* Li2Ni3GaO8 (space group C2/m): r2SCAN+U valence-band effective DOS at 300 K 4.3e+19 per cm³, VB1–VB2 splitting in the spin channel of the VBM 0.86 eV, energy offset to the valence-band maximum of the other spin channel 0.95 eV
* K3AcNp2Te6 (space group C2/m): r2SCAN+rVV10 valence-band effective DOS at 300 K 1.3e+19 per cm³, VB1–VB2 splitting in the spin channel of the VBM 0.11 eV, energy offset to the valence-band maximum of the other spin channel 0.92 eV
* Co₃Mn₃Nb₂O₁₆ (space group No. 1): r2SCAN+U valence-band effective DOS at 300 K 2.7e+20 per cm³, VB1–VB2 splitting in the spin channel of the VBM 0.03 eV, energy offset to the valence-band maximum of the other spin channel 0.10 eV
* GaAmTeO6 (space group P-31c): r²SCAN valence-band effective DOS at 300 K 9.2e+20 per cm³, VB1–VB2 splitting in the spin channel of the VBM 0.00 eV, energy offset to the valence-band maximum of the other spin channel 2.13 eV
* La₄O₂S₁₂Ti₅ (space group No. 38): r²SCAN valence-band effective DOS at 300 K 5e+19 per cm³, VB1–VB2 splitting in the spin channel of the VBM 0.04 eV, energy offset to the valence-band maximum of the other spin channel 0.05 eV
* Ag₂CrO₆P (space group No. 12): r2SCAN+U valence-band effective DOS at 300 K 5.6e+19 per cm³, VB1–VB2 splitting in the spin channel of the VBM 0.32 eV, energy offset to the valence-band maximum of the other spin channel 0.43 eV
* Cl₂IU (space group No. 63): r2SCAN+rVV10 valence-band effective DOS at 300 K 2.3e+20 per cm³, VB1–VB2 splitting in the spin channel of the VBM 0.00 eV, energy offset to the valence-band maximum of the other spin channel 1.82 eV
* C₁₂H₁₂CuN₄O₄ (space group No. 15): r2SCAN+rVV10 valence-band effective DOS at 300 K 2.7e+20 per cm³, VB1–VB2 splitting in the spin channel of the VBM 0.06 eV, energy offset to the valence-band maximum of the other spin channel 0.12 eV